Simulation summary

When Sm3FeAlS7 (space group P63) (at 300 K) is calculated with r²SCAN, the lattice thermal conductivity is 0.67 W/(m K), the isotopically pure lattice thermal conductivity is 0.67 W/(m K), the lattice thermal conductivity in 100 nm grains is 0.59 W/(m K), the lattice thermal diffusivity is 0.38 mm²/s, the isochoric heat capacity is 1.76 MJ/(m³ K) and the heat capacity weighted anharmonic linewidth percent of frequency is 7.2. When NbV2Rh3 (space group P4/mmm) is calculated with r²SCAN, the colour CIELAB (L*) is 84, the colour CIELAB (a*) is 0.00, the colour CIELAB (b*) is 0.00 and the colour CIELAB (C*) is 0.00. We ran r2SCAN+U on RbKCrO3 (space group P-1) and found that its mean spins with what they induce (Cr) is 2 μB. When cubic double perovskite Cs2AgInBr6 is calculated with r2SCAN+rVV10, the mean electron mass is 0.21 electron masses. When the neutral Sb vacancy in GaSb (space group R-3m) (28-atom host supercell) is calculated with PBEsol, the density of states within about 0.4 eV of the Fermi level is 0.185 states/eV per atom. We ran r²SCAN on PbBiO2F (space group P21/m) and found that its lowest optical phonon at the zone centre (negative if imaginary) is 47.66 cm⁻¹, its mean electronic relative permittivity is 4.622 and its long-wavelength refractive index (mean over directions) is 2.150. When LaTeBr (space group P4/nmm) (same cell size and shape as LaTeCl) is calculated with r²SCAN, the lowest optical phonon at the zone centre (negative if imaginary) is 65.45 cm⁻¹. We ran r²SCAN on Ba2Au4Sn3Ge (space group P-4m2) and found that its mean Bader charge (Ba) is 1.32 e, its mean Bader charge (Au) is -0.93 e, its mean Bader charge (Sn) is 0.34 e and its mean Bader charge (Ge) is 0.05 e. We ran r²SCAN on the (021) face of BaBi2O5 (space group Cmcm) (terminated by O over Ba) and found that its work function is 4.16 eV. We ran r²SCAN on TaRh2Pt3 (space group Fddd) and found that its reflectance (450 nm) is 57 %, its reflectance (550 nm) is 61 %, its reflectance (633 nm) is 64 % and its reflectance (650 nm) is 65 %. We ran r²SCAN on the (102) surface of CdIn2GeAs4 (space group I-4) (remark: on the first side of (102), N next to Ge, H to As) and found that its barrier to splitting adsorbed NH3 in r2SCAN is 0.94 eV, its transition-state energy for splitting NH3 in r2SCAN is -0.192 eV and its energy of NH3's fragments side by side in r2SCAN is -0.61 eV. We ran r²SCAN on V6MoFe5 (space group Immm) (remark: metallic, and in good metals electrons carry most of the heat) and found that its bulk over shear modulus is 1.29, its longitudinal sound speed is 5.79 km/s, its transverse sound speed is 3.57 km/s, its mean sound speed is 3.94 km/s, its Debye temperature is 500 K and its minimum lattice thermal conductivity is 1.3 W/(m K). We ran r²SCAN on Ag7Au2 (space group P-31m) and found that its interband ε2 (3 eV) is 2.2 and its interband ε2 (5 eV) is 4.4. When NbMo2Pt (space group P4/mmm) is calculated with PBEsol, the bulk modulus is 260 GPa. When CsAlP2Se2S5 (space group C2) is calculated with r2SCAN+rVV10, the nearest neighbours (P–S) is 2.02 Å, the nearest neighbours (P–Se) is 2.17 Å, the nearest neighbours (Al–S) is 2.39 Å and the nearest neighbours (Cs–S) is 3.53 Å. We ran r²SCAN on Sc4Rh3Ag (space group P4/mmm) and found that its resistivity times mean free path along worst axis is 16.4 ×10⁻¹⁶ Ω m². We ran r²SCAN on Rb2Sr2(CO3)3 (space group I213) and found that its calculated band gap is 5.33 eV. When AgTa3S6 (space group P6_3/mcm) is calculated with r²SCAN, the calculated band gap with spin-orbit coupling is 0.00 eV. When Sr4As2ClBr (space group Imma) is calculated with OFR2, the hole mass (harmonic mean over directions) is 0.395 m_e. We ran SevenNet-l3i5 (machine-learned potential) on Mn2OsSi (space group F-43m) and found that its volume is 12.2 Å³ per atom. When ScAsTe3 (space group Pnma) (temperature: 600, bands: hse06, carriers: holes, doping: 19) is calculated with AMSET without the carriers' screening of phonons (r2SCAN's bands fitted to HSE06's, with spin-orbit coupling), the Seebeck coefficient with 10¹⁹ holes per cm³ at 600 K by AMSET is 380 μV/K, the peak power factor with holes at 600 K by AMSET is 9.1 μW/(cm K²), the peak power factor with holes at 600 K by AMSET along the best axis is 34.3 μW/(cm K²), the ratio of the best axis's peak power factor with holes at 600 K by AMSET to the worst axis's at that doping is 1000 and the peak figure of merit with holes at 600 K for an assumed lattice is 0.32. When GaMoO3 (space group P6_3/mmc) (temperature: 300) is calculated with r2SCAN+U, the share of the heat-carrying phonons' scattering that is by four-phonon collisions at 300 K by the Boltzmann equation in r2SCAN+U is 7.8 % and the free path beyond which half of the heat is carried at 300 K by the Boltzmann equation in r2SCAN+U is 216.1 nm. When RbSrLaBr6 (space group P-31c) is calculated with HSE06, the calculated band gap is 5.73 eV. When Mn3B4 (space group Immm) is calculated with r²SCAN, the vibrational free energy (50 K) is 85 meV/atom, the vibrational free energy (100 K) is 85 meV/atom, the vibrational free energy (200 K) is 80 meV/atom, the vibrational free energy (298 K) is 69 meV/atom, the vibrational free energy (600 K) is 5 meV/atom and the vibrational free energy (1000 K) is -134 meV/atom.